{"formula": "Si4Ge2CSn", "sg": "Pm", "xc": "GGA-PBEsol", "unit cell volume (Z = 1) [Å³]": 154.4}
{"formula": "chromium iridium fluoride CrIrF6", "sg": "R-3", "xc": "r2SCAN+U", "unit cell volume (hexagonal axes, Z = 3) [Å³]": 283.7, "volume per atom [Å³]": 11.82}
{"formula": "thorium oxide sulfide (ThOS)", "sg": "P4/nmm", "xc": "r²SCAN", "unit cell volume [Å³]": 107.1, "number of atoms in the cell": 6}
{"formula": "intermetallic NiSn2Pb2", "sg": "Immm", "xc": "GGA-PBEsol", "unit cell volume [Å³]": 251.6, "number of formula units Z": 2}
{"formula": "Cd2Zn2SeS3", "sg": "P1", "xc": "LDA", "unit cell volume [Å³]": 167.6, "number of atoms in the cell": 8, "volume per atom [Å³]": 20.95}
{"formula": "scandium rhodium phosphide ScRh6P4", "sg": "P-6m2", "xc": "r²SCAN", "unit cell volume (Z = 1) [Å³]": 152.1}
{"formula": "intermetallic Ti3FeRh2", "sg": "P4/mmm", "xc": "r²SCAN", "unit cell volume (6 atoms) [Å³]": 84.52}
{"formula": "Ba3As2Bi", "sg": "P-62m", "xc": "PET-OMAD-S+D3(BJ) (machine-learned potential)", "unit cell volume (12 atoms) [Å³]": 433.3}